tetragonal Sc2Ge2O7 (space group P4_12_12, no. 92) by DFT (r2SCAN) => total spin moment per formula unit 0.00 μB
tetragonal Mo2CeSi2C (space group P4/mmm, no. 123) by DFT (r2SCAN) => net moment per formula unit 0.00 μB
Na2Co2C2O7 (space group Cc) by DFT (r2SCAN) => total magnetic moment 0.00 μB per formula unit
LaSc3Si3 (space group P21/c) by DFT (r2SCAN) (remark: the magnetic order is undecided) => total magnetic moment per formula unit 0.39 μB
YInF6 (space group Imma) by DFT-PBE => total magnetic moment per formula unit 0.00 μB
trigonal CuNiCo (space group P3m1, no. 156) by PBEsol+SOC (remark: other calculations of this phase find no net moment) => net magnetic moment 2.14 μB/formula unit
triclinic SnIn8Mg15P8N32 (space group P1, no. 1) by r²SCANh => net moment 0.00 μB per formula unit
cubic Fr2GeF6 (space group Fm-3m, no. 225) by hybrid DFT (HSE06) => magnetic moment per formula unit 0.00 μB
Ga2GeTe (space group I-42d) by DFT-PBEsol => net magnetic moment 0.00 μB per formula unit
orthorhombic CdSiAs2 (space group Pna2_1, no. 33) by DFT (r2SCAN) => total spin moment 0.00 μB/formula unit
cubic Al2AgCr (space group Fm-3m, no. 225) by DFT (r2SCAN) => total magnetic moment 3.85 μB/formula unit
orthorhombic CeTe3 (space group Cmcm, no. 63) by r²SCAN+D3 (remark: in its own antiferromagnetic order) => magnetic moment 0.00 μB per formula unit
cubic MnNaKH6 (space group F-43m, no. 216) by LDA (VWN) (remark: another spin order may be lower) => magnetic moment per formula unit 3.00 μB
hexagonal SnLiP (space group P6_3mc, no. 186) by DFT (r2SCAN) => net moment 0.00 μB per formula unit
trigonal Fe4K2O7 (space group P-31m, no. 162) by r²SCAN+U => magnetic moment 0.00 μB/formula unit
tetragonal PuCaNa2F8 (space group I-4m2, no. 119) by r²SCAN+U => net magnetic moment 4.00 μB/formula unit